According to LAK, zincblende GeSn has a unit cell volume of 244.9 Å³ and a number of atoms in the cell of 8.

At the MACE-MPA-0 (machine-learned potential) level, thortveitite-type indium disilicate shows a conventional cell volume (22 atoms) of 273.7 Å³.

According to WC, D022 vanadium trialuminide (No. 139) has a cell volume V of 116.2 Å³, a number of formula units Z of 2 and a volume per atom of 14.53 Å³.

At the DFT (PBEsol) level, GaInSb2 (No. 156) shows a unit cell volume of 126.3 Å³, a number of atoms in the cell of 4 and a volume per atom of 31.58 Å³.

At the DFT (PBE) level, Al4C2Si (R3m) shows a unit cell volume (hexagonal axes) of 296.0 Å³ and a number of formula units Z of 3.

According to r2SCAN+U, CuMg2(PO4)2 (P-1) has a volume of the conventional unit cell (Z = 1) of 143.4 Å³.

At the r2SCANh level, Cu16RuS16Si7Te16Zn8 (No. 3) shows a cell volume V (64 atoms) of 1401 Å³.

At the r2SCAN meta-GGA level, rocksalt yttrium arsenide shows a unit-cell volume (Z = 4) of 197.5 Å³ and a volume per atom of 24.69 Å³.

At the PET-OMat-S (machine-learned potential) level, AsSTh (No. 129) shows a unit-cell volume (Z = 2) of 135.2 Å³.

According to DFT (PBEsol), Nb4IrRhAl6 (P-3m1) has a unit-cell volume (12 atoms) of 183.2 Å³.

According to r2SCAN meta-GGA, Sc3Al2InN6 (Cm) has a unit-cell volume (24 atoms) of 256.4 Å³ and a volume per atom of 10.68 Å³.

At the WC level, Hf2LaO6Rb (No. 123) shows a conventional cell volume of 138.1 Å³ and a number of formula units Z of 1.

According to PBE+D3(BJ), strontium monosilicide (SrSi) (No. 63) has a cell volume of 213.1 Å³, a number of atoms in the cell of 8 and a volume per atom of 26.64 Å³.

At the PET-OMAD-S (machine-learned potential) level, CsSnSb (P3m1) (remark: doubtful: it relaxed to a cell whose proportions differ from the given one's by over 8%) shows a unit cell volume (Z = 1) of 119.1 Å³.

At the r2SCAN+rVV10 level, Ca3SnTe4 (No. 221) shows a conventional cell volume (8 atoms) of 255.7 Å³.

According to DFT (PBE), indium nitride (InN) has a unit cell volume of 64.37 Å³, a number of atoms in the cell of 4 and a volume per atom of 16.09 Å³.

At the HSE06 hybrid DFT level, cupric oxide (CuO) (No. 131) shows a conventional cell volume (Z = 2) of 43.50 Å³.

According to DFT-LDA, CoFe3Pd8 (No. 10) has a unit-cell volume (12 atoms) of 159.1 Å³.

At the r2SCAN+rVV10 level, calcium diantimonide (CaSb2) (No. 12) shows a cell volume (12 atoms) of 368.5 Å³.

According to PET-OMat-S (machine-learned potential), Cr3Ir13 (Amm2) has a volume of the conventional unit cell of 450.0 Å³ and a number of atoms in the cell of 32.

According to DFT (PBEsol), K4LiI5 (R-3m) has a cell volume V (hexagonal axes, 30 atoms) of 1175 Å³ and a volume per atom of 39.18 Å³.

At the PET-OMat-S+D3(BJ) (machine-learned potential) level, Se4SnZr (No. 164) shows a unit cell volume of 150.8 Å³ and a number of atoms in the cell of 6.

At the MEAM (force field) level, Al3Co2Ni (No. 123) shows a cell volume of 70.83 Å³ and a number of formula units Z of 1.

At the MACE-MPA-0 (machine-learned potential) level, CoRu2W (No. 123) shows a conventional cell volume (4 atoms) of 54.04 Å³ and a volume per atom of 13.51 Å³.